Simulation summary

When Hf3Pb (Pm-3m, cubic) is calculated with LDA, the volume is 20.9 Å³/atom.

When Pnnm CrB4(100) on F-43m NbRuSb(110) is calculated with r2SCAN+rVV10 with HSE06 band edges (remark: this method failed a lab check: a barrier's change between two metals on one substrate), the electron barrier is 0.29 eV and the hole barrier is 0.71 eV.

We ran r2SCAN+rVV10 on CsAlP2TeS6 (C2) and found that its calculated least direct gap is 2.44 eV and its calculated band gap with spin-orbit coupling is 2.23 eV.

We ran r2SCAN+D3(BJ)-ATM on MgCdSnSeS2 (Cm, monoclinic) and found that its hole mass (harmonic mean over directions) is 0.508 m_e and its energy of mixing from MgCdSnS3 and MgCdSnSe3 in the P3m1 structure is 5.511 meV/atom.

We ran HSE06+SOC on conduction-band electrons in YAgSeS (P2_1, monoclinic) and found that its highest power factor over relaxation time (with a coefficient of at least 100 microvolt per K, 300 K) is 2.7 ×10¹⁰ W/(m K² s) and its highest power factor over relaxation time (with a coefficient of at least 100 microvolt per K, 600 K) is 33 ×10¹⁰ W/(m K² s).

We ran r²SCAN on barium tetragermanate-type BaSi4O9 (P321, trigonal) (remark: signs depend on the cell's orientation) and found that its second-harmonic coefficient (d11) is -0.44 pm/V.

We ran r²SCAN on MgCd3S2Se2 (R3m) (+2% biaxial strain in the (0001) plane, other dimensions held) and found that its calculated smallest direct gap is 0.893 eV.

When ScMgPt6 (P4/mmm, tetragonal) is calculated with r²SCAN, the mean Bader charge (Sc) is 1.71 e, the mean Bader charge (Mg) is 1.66 e and the mean Bader charge (Pt) is -0.56 e.

When MgBi2O6 (P42/mnm) (+3% uniaxial strain along [001]) is calculated with N12, the energy relative to the unstrained cell is 6.913 meV/atom and the uniaxial stress, positive in tension is 5.866 GPa.

When Rb6Ge2O7 (P21/c) is calculated with r²SCAN, the energy above hull is 0.0 meV/atom, the cohesive energy is 3.98 eV/atom and the density is 4.18 g/cm³.

We ran r2SCAN+SOC on conduction-band electrons in ZnWN2 (P6_3/mmc, hexagonal) (remark: The undoped crystal's own electrons and holes change the coefficient by 10 μV/K or more up to 10¹⁸ per cm³ at 600 K and up to 10¹⁹ at 900 K, and the second set's often at heavier doping and lower temperature too. Those values hang on the gap, and on giving electrons and holes the same relaxation time. r2SCAN usually makes a gap too narrow. HSE06 gives these bands a gap of 0.95 eV) and found that its Seebeck coefficient at 600 K (doping 1e+18 per cm³) is -413 μV/K, its Seebeck coefficient at 600 K (doping 1e+19 per cm³) is -443 μV/K, its Seebeck coefficient at 600 K (doping 1e+20 per cm³) is -255 μV/K and its Seebeck coefficient at 600 K (doping 1e+21 per cm³) is -96 μV/K.

We ran r2SCAN+U on CdCoGe2O6 (C2/c, monoclinic) and found that its Neel temperature is 15 K, its mean field temperature is 23 K, its Curie Weiss temperature is -0.12 K, its magnon bandwidth is 5.9 meV, its fastest magnon speed is 1.5 km/s and its slowest magnon speed is 0.85 km/s.

When Fm-3m Pt(100) on P4/nbm BaAl2Te4(100) is calculated with r2SCAN+rVV10 with HSE06 band edges (remark: this method failed a lab check: a barrier's change between two metals on one substrate), the electron barrier is 0.987 eV and the hole barrier is 1.03 eV.

We ran r²SCAN on Sc4Cu2GaAl (R-3m, rhombohedral) and found that its elastic constant (C11) is 162 GPa, its elastic constant (C12) is 61.5 GPa, its elastic constant (C13) is 48.3 GPa, its elastic constant (C33) is 162 GPa, its elastic constant (C44) is 38.0 GPa and its elastic constant (C14) is -13.5 GPa.

When a Vac_In center in Na3Tm2InSe6 (C2/m, monoclinic) (at the chemical potential limit most favorable to the defect) is calculated with r2SCAN+rVV10 with HSE06 band edges (remark: further charges may be stable), the formation energy with Fermi level in mid gap is 1.69 eV.

When conduction-band electrons in In4Sn3O12 (P1, triclinic) is calculated with r2SCAN+SOC, the highest power factor over relaxation time (300 K) is 1.8 ×10¹⁰ W/(m K² s), the highest power factor over relaxation time (600 K) is 5.0 ×10¹⁰ W/(m K² s) and the highest power factor over relaxation time (900 K) is 9.0 ×10¹⁰ W/(m K² s).